At the revTPSS level, tetragonal V2GeSiAs2 in #115 shows an average volume per atom of 14 Å3/atom.

At the r²SCAN+U level, YNi4Au3O12 in Im-3 shows a volume dependence of the magnetic moment, ∂ln m/∂ln V of 1.52.

According to MACE-MPA-0 (machine-learned potential), monoclinic K2CaZn2Te4 in #12 has an E_form of -1.0 eV/atom.

According to r²SCAN, rhombohedral ZnMnSeS in #160 (absolute temperature 300 K) has a heat-carrier mean free path (median) of 120 nm, a median group velocity of heat-carrying phonons of 2.3 km s⁻¹ and a median τph (heat carriers) of 52 ps.

According to r²SCAN+SOC, orthorhombic Ba2MgSbAs in #36 (remark: The undoped crystal's own electrons and holes change the coefficient by 10 μV/K or more up to 10¹⁸ per cm³ at 900 K, and the second set's often at heavier doping and lower temperature too. Those values hang on the gap, and on giving electrons and holes the same relaxation time. r2SCAN usually makes a gap too narrow. HSE06 gives these bands a gap of 1.24 eV) has an undoped electrical conductivity over relaxation time at 600 K of 0.00014 ×10¹⁸ per Ω m s and an undoped electrical conductivity over relaxation time at 900 K of 0.0080 ×10¹⁸ per Ω m s.

At the r²SCAN with HSE06 band edges level, an In-on-Te antisite in rhombohedral In6TeO12 in #148 shows a number of unpaired spins in charge state 0 of 3, a number of unpaired spins in charge state -1 of 2, a number of unpaired spins in charge state -2 of 1 and a number of unpaired spins in charge state -3 of 0.00.

According to r²SCAN+U, orthorhombic CuMg14MnO16 in #47 has a mean Bader basin volume V_Bader of Cu of 9.2 Å3, a mean Bader basin volume V_Bader of Mg of 4.5 Å3, a mean Bader basin volume V_Bader of Mn of 8.5 Å3 and a mean Bader basin volume V_Bader of O of 13.8 Å3.

According to r²SCAN, CrB-type vanadium monoboride (absolute temperature 600 K) (remark: metallic, and in good metals electrons carry most of the heat; by r2SCAN, their part is 73 W/(m K) at 300 K; the lattice part leaves out scattering by electrons, so may be too high) has an a-axis lattice thermal conductivity of 64 W/mK, a phonon thermal conductivity along b of 56 W/mK and a phonon thermal conductivity parallel to c of 70 W/mK.